Calculated properties

We ran DFT-r2SCAN on Mn2TeSe2 in Immm, no. 71 and found that its ε_2 at 3 eV excluding the intraband (Drude) term is 5.3 and its ε_2 at 5 eV excluding the intraband (Drude) term is 4.8.
When Cs2NaMnF6 in I4/mmm is calculated with r²SCAN+U shifted to the HSE06 gap, the zero-frequency electronic refractive index is 1.53, the high-frequency relative permittivity is 2.34, the real refractive index (589 nm) is 1.54, the optical birefringence (λ → ∞) is 0.048, the birefringence at 589 nm is 0.051 and the Abbe number is 63.